First-principles data

Cu1 Li2 Rh3 S6 (#148) was studied in r2SCAN meta-GGA, where its unit-cell volume (hexagonal axes) equals 553.7 Å³ and its number of formula units Z equals 3. Within DFT (PBEsol), LiTaO3 (P4/mbm) is found to have a unit-cell volume of 113.1 Å³ and a number of formula units Z of 2. Within r²SCAN+U, Fe1 O6 Sc3 (#33) is found to have a unit-cell volume (Z = 4) of 478.4 Å³. RaCaPd2O6 (P3m1) was studied in PET-MAD-S 1.6 (machine-learned potential), where its unit-cell volume equals 145.2 Å³ and its number of atoms in the cell equals 10. Within DFT (PBEsol), Al1 C2 Hf5 (#187) is found to have a unit-cell volume (Z = 1) of 135.2 Å³. IrSn (Pm-3m) was studied in r2SCAN meta-GGA, where its unit-cell volume (2 atoms) equals 34.79 Å³ and its volume per atom equals 17.39 Å³. Within r²SCAN+rVV10, AlNbO₄ (aluminium niobate) (#36) is found to have a unit-cell volume of 562.1 Å³ and a number of atoms in the cell of 48. Within HSE06 hybrid DFT, I3 K2 Rb1 (#71) is found to have a unit-cell volume (12 atoms) of 571.3 Å³. Within PET-OMAD-S (machine-learned potential), La3 P1 S1 Se1 (#5) is found to have a unit-cell volume (12 atoms) of 315.8 Å³. Within r2SCAN meta-GGA, Ca3 Fe2 O12 Re2 (#1) is found to have a unit-cell volume of 222.3 Å³, a number of formula units Z of 1 and a volume per atom of 11.70 Å³. Co1 Cu2 Pd4 Pt2 (#44) was studied in DFT (PBEsol), where its unit-cell volume equals 245.7 Å³ and its number of atoms in the cell equals 18. Ga1 Mg3 P1 (#221) was studied in DFT (PBE), where its unit-cell volume equals 117.9 Å³ and its number of formula units Z equals 1. Ge1 Nb1 Si2 W2 (#38) was studied in DFT (PBEsol), where its unit-cell volume equals 178.2 Å³, its number of atoms in the cell equals 12 and its volume per atom equals 14.85 Å³. Tl3PO4 (P63) was studied in HSE06 hybrid DFT, where its unit-cell volume (16 atoms) equals 344.8 Å³ and its volume per atom equals 21.55 Å³. Within GFN1-xTB (tight binding), O8 Sn1 Ti3 (#3) is found to have a unit-cell volume (Z = 1) of 108.3 Å³. As1 Mn1 Rh1 (#189) was studied in DFT (PBEsol), where its unit-cell volume (9 atoms) equals 127.3 Å³.